Computed values

r2SCAN+rVV10 run on amorphous Si71Zr23P6 oxide (remark: a learned potential made the glass; the cells have voids) finished: dielectric constant (electronic part) = 2.58, static dielectric constant κ = 6.43